Crystal; Space group; Theory; Remark; Result; lab value
K₂CoO₂; P2₁/c; r2SCAN+U and HSE06; -; "ε_∞ 2.84; vibrational part of the static dielectric constant 3.77; RI 1.69; birefringence Δn 0.114; R (below E_g) 0.065; electronic polarizability 8.66 Å³ per formula unit"; -
Ag₂TeSe₂S; Cc; r2SCAN and r2SCAN+rVV10; -; "ε_∞ 13.4; vibrational part of the static dielectric constant 7.67; RI 3.66; birefringence Δn 0.244; R (below E_g) 0.326; electronic polarizability 27.3 Å³ per formula unit"; -
Ca₂ZnIrO₆; C2/m; r2SCAN and HSE06; -; "ε_∞ 5.82; vibrational part of the static dielectric constant 21.5; RI 2.41; birefringence Δn 0.059; R (below E_g) 0.171; electronic polarizability 17.1 Å³ per formula unit"; -
Pr3OsO7; Cmcm; r2SCAN and PBEsol+U; has imaginary modes; "ε_∞ 5.96; RI 2.44; birefringence Δn 0.146; R (below E_g) 0.175; electronic polarizability 23.5 Å³ per formula unit; highest longitudinal-optic (LO) polar mode frequency 673 1/cm"; -
AsN₂H₆; P1̄; r2SCAN+rVV10 shifted to the HSE06 gap; -; "ε_∞ 12.5; real part of the complex refractive index at 589 nm 1.69; birefringence in the long-wavelength limit 3.808; optical birefringence at 589 nm 1.349; direct absorption edge (α = 1 μm⁻¹) 0.61 eV"; -
GaAsO3; Cm; HSE06; -; "ε_∞ 3.67; RI 1.91; birefringence Δn 0.057; R (below E_g) 0.099; electronic polarizability 7.01 Å³ per formula unit"; -
MnTa₂S₆; P1̄; r2SCAN+U+rVV10 and HSE06; -; "ε_∞ 8.28; vibrational part of the static dielectric constant 31.8; RI 2.88; birefringence Δn 1.168; R (below E_g) 0.234; electronic polarizability 32.6 Å³ per formula unit"; -
NiAl2O4; Imma; HSE06; -; "ε_∞ 3.36; RI 1.83; birefringence Δn 0.008; R (below E_g) 0.086; electronic polarizability 6.84 Å³ per formula unit"; NiAl2O4 (Fd-3m): refractive index 1.875 (at 589 nm)
silver chromium diselenide; R3m; HSE06; -; "ε_∞ 11.4; RI 3.38; birefringence Δn 0.273; R (below E_g) 0.295; electronic polarizability 14.8 Å³ per formula unit"; -
Ba₅Au₂O₈; I4/mmm; HSE06; -; "ε_∞ 4.27; RI 2.07; birefringence Δn 0.170; R (below E_g) 0.121; electronic polarizability 32.7 Å³ per formula unit"; -
CuZnPdF6; P-31c; r2SCAN and HSE06; -; "ε_∞ 2.68; vibrational part of the static dielectric constant 3.35; RI 1.64; birefringence Δn 0.018; R (below E_g) 0.058; electronic polarizability 9.39 Å³ per formula unit"; -
CsCu3S2; P-3m1; HSE06; -; "ε_∞ 4.25; RI 2.06; birefringence Δn 0.324; R (below E_g) 0.120; electronic polarizability 19.5 Å³ per formula unit"; -
Ba5Mn3O12F; P63/m; HSE06; -; "ε_∞ 3.31; RI 1.82; birefringence Δn 0.017; R (below E_g) 0.084; electronic polarizability 38.1 Å³ per formula unit"; -
BaSe₂F₁₀; C2/c; HSE06; -; "ε_∞ 2.45; RI 1.57; birefringence Δn 0.100; R (below E_g) 0.049; electronic polarizability 14.1 Å³ per formula unit"; -
SrAg2F6; P21/m; r2SCAN and HSE06; -; "ε_∞ 2.87; vibrational part of the static dielectric constant 4.16; RI 1.70; birefringence Δn 0.331; R (below E_g) 0.067; electronic polarizability 12.2 Å³ per formula unit"; -
Fe2BP3O12; P63/m; HSE06; -; "ε_∞ 3.09; RI 1.76; birefringence Δn 0.016; R (below E_g) 0.076; electronic polarizability 20.4 Å³ per formula unit"; -
ScCr2Nb3O12; P2/c; PBEsol+U; -; "ε_∞ 6.27; lowest zone-center optical phonon frequency 80 1/cm; wavenumber of the highest vibrational mode at the Brillouin zone center with TO–LO splitting 824 1/cm; birefringence Δn at zero frequency 1.35; lowest polar phonon frequency 154 1/cm"; -
Ba₃CaRuO₆; R3̄c; HSE06; -; "ε_∞ 4.31; RI 2.08; birefringence Δn 0.033; R (below E_g) 0.122; electronic polarizability 22.3 Å³ per formula unit"; -
GdTa₇O₁₉; P6̄c2; r2SCAN and HSE06; -; "ε_∞ 4.68; vibrational part of the static dielectric constant 33.2; RI 2.16; birefringence Δn 0.058; R (below E_g) 0.135; electronic polarizability 43.9 Å³ per formula unit"; -
AgHgVO₄; C2; HSE06; -; "ε_∞ 4.52; RI 2.13; birefringence Δn 0.109; R (below E_g) 0.130; electronic polarizability 12.8 Å³ per formula unit"; -
Ag₄TiTe₄; I4̄2m; HSE06; -; "ε_∞ 8.48; RI 2.91; birefringence Δn 0.012; R (below E_g) 0.239; electronic polarizability 44.1 Å³ per formula unit"; -
TaNb(PO₄)₃; R3c; HSE06; -; "ε_∞ 3.07; RI 1.75; birefringence Δn 0.019; R (below E_g) 0.075; electronic polarizability 23.9 Å³ per formula unit"; -
AgB2O4; I-42d; HSE06; -; "ε_∞ 4.04; RI 2.01; birefringence Δn 0.070; R (below E_g) 0.113; electronic polarizability 8.28 Å³ per formula unit"; -
SrSiF6; R-3m; r2SCAN; has imaginary modes; "ε_∞ 2.12; vibrational part of the static dielectric constant 6.38; RI 1.46; birefringence Δn 0.023; R (below E_g) 0.034; electronic polarizability 6.04 Å³ per formula unit"; -